1. HO6SrTeV in P21/c, no. 14, at a temperature of 300 K: r²SCAN lattice thermal conductivity 1.6 W/(m K), isotopically pure lattice thermal conductivity 1.6 W/(m K), lattice thermal conductivity in 100 nm grains 1.4 W/(m K), lattice thermal diffusivity 0.75 mm²/s, isochoric heat capacity 2.08 MJ/(m³ K)
2. TlTaWO6 in Ima2, at 300 K: r²SCAN lattice thermal conductivity (a) 1.7 W/(m K), lattice thermal conductivity (b) 1.5 W/(m K), lattice thermal conductivity (c) 1.4 W/(m K)
3. O4RhSb in P21/c, no. 14, at a temperature of 300 K: r²SCAN lattice thermal conductivity (a) 21 W/(m K), lattice thermal conductivity (b) 18 W/(m K), lattice thermal conductivity (c) 24 W/(m K)
4. marcasite-type FeP2 in Pnnm, at 600 K: r²SCAN lattice thermal conductivity 36 W/(m K), isotopically pure lattice thermal conductivity 36 W/(m K), lattice thermal conductivity in 100 nm grains 26 W/(m K), lattice thermal diffusivity 11 mm²/s, isochoric heat capacity 3.11 MJ/(m³ K), heat capacity weighted anharmonic linewidth percent of frequency 0.43